| compound | symmetry | functional | remark | result |
|---|---|---|---|---|
| CdSb₂ | I4₁22, no. 98 | r²SCAN+rVV10 | - | isochoric heat capacity C_V at T = 50 K 39.9 J/(mol K); isochoric heat capacity C_V at T = 100 K 60.9 J/(mol K); isochoric heat capacity C_V at T = 200 K 70.8 J/(mol K); isochoric heat capacity C_V at T = 298 K 72.9 J/(mol K); isochoric heat capacity C_V at T = 600 K 74.4 J/(mol K); isochoric heat capacity C_V at T = 1000 K 74.7 J/(mol K) |
| Pd₈Al₂₁ with 8/16 of the Pd sublattice occupied by Ag and 17/42 of the Al sublattice by Sn | - | DFT (r2SCAN) | it fails the test of stability | (V_compound − V_elements)/V_elements -0.11 %; heat of formation -0.1365 eV/atom; energy relative to the lowest-energy decomposition products 0.1499 eV/atom |